Simulation summary

We ran r²SCAN on La4MgAg3 (Pmmm) and found that its ⟨V_Bader⟩(La) is 26.9 Å³, its ⟨V_Bader⟩(Mg) is 24.2 Å³ and its ⟨V_Bader⟩(Ag) is 32.3 Å³.

We ran r²SCAN on YNi3P2 (C2/m) and found that its ⟨V_Bader⟩(Y) is 14.1 Å³, its ⟨V_Bader⟩(Ni) is 11.4 Å³ and its ⟨V_Bader⟩(P) is 16.2 Å³.